HSE06 + spin-orbit coupling run on ZnSnSbP (Cc), p-type carriers finished: Seebeck coefficient α for a doping density of 1e+18/cm³ at 600 K = 474 uV/K, Seebeck coefficient α for a doping density of 1e+19/cm³ at 600 K = 283 uV/K, Seebeck coefficient α for a doping density of 1e+20/cm³ at 600 K = 138 uV/K, Seebeck coefficient α for a doping density of 1e+21/cm³ at 600 K = 61 uV/K
DFT (r2SCAN) run on Y₂CoNi₃ (R3̄m) finished: heat of formation = -0.26 eV per atom
DFT (LDA) run on Pr₃Ga₃Ge₂O₁₀S₃ (P6̄2c) finished: unit-cell parameter a = 9.947 Å, lattice constant c = 7.308 Å
HSE06, without spin-orbit coupling run on PrEr₃S₆ (P2₁/m) (remark: 4f levels left out) finished: calculated absorber band gap in the cell = 1.78 eV
DFT (r2SCAN) run on Sc2TaRh9 (P4/mmm) finished: width of the hyperbolic frequency range = 0.00 eV, mean ε2 over 800–2500 nm (interband only, no Drude term) = 55
r²SCAN + spin-orbit coupling run on AsTe (P-3m1), electrons (remark: The undoped crystal's own electrons and holes change the coefficient by 10 μV/K or more up to 10²⁰ per cm³ at 300 K, up to 10²⁰ at 600 K and up to 10²⁰ at 900 K, and the second set's often at heavier doping and lower temperature too. Those values hang on the overlap, and on giving electrons and holes the same relaxation time. r2SCAN can close a real gap) finished: Seebeck coefficient α for a doping density of 1e+21/cm³ at 900 K = -103 uV/K
hybrid DFT (HSE06) run on bixbyite diindium trioxide, Zr incorporated on the In sublattice complexed with an In monovacancy (remark: the host may rearrange around Zr_In–v_In(+1)) finished: net spin magnetic moment m_s at defect charge +1 = 1 μB
DFT (r2SCAN) run on Na₂SnTeO₆ (P2₁/c) finished: one-dimensional r.m.s. amplitude of vibration of sodium atoms at 298 K = 0.100 Å, one-dimensional r.m.s. amplitude of vibration of tin atoms at 298 K = 0.053 Å, one-dimensional r.m.s. amplitude of vibration of tellurium atoms at 298 K = 0.048 Å, one-dimensional r.m.s. amplitude of vibration of oxygen atoms at 298 K = 0.082 Å
r²SCAN+rVV10 run on LiNb2OTe4Cl10 (P1) finished: principal EFG component V_zz at the Li site = -0.06 ×10²¹ V/m², EFG asymmetry (Li) = 0.98, size of the Li NMR quadrupolar coupling C_Q = 0.059 MHz, maximum lithium nuclear quadrupole resonance (NQR) frequency = 0.034 MHz, principal EFG component V_zz at the O site = 1.45 ×10²¹ V/m², EFG asymmetry (O) = 0.09
DFT (r2SCAN) run on RbLi₃Pa₄O₁₂ (Im3̄) finished: electron DOS effective mass = 4.5 m₀, effective density of states in the conduction band at 300 K = 2.4e+20 cm^-3, energy separation between the two lowest conduction bands = 0.14 eV, m_h* = 3.5 m₀, m*_DOS,h = 10 m₀, 300 K effective density of valence-band states N_V = 8.3e+20 cm^-3
r²SCAN+rVV10 run on bismuth(III) chloride (P3̄1m) finished: electron effective mass = 0.83 m₀
DFT (r2SCAN) run on Ba₂Cu₄SnSb₃ (P4̄m2) finished: calculated fundamental gap including spin–orbit effects = 0.00 eV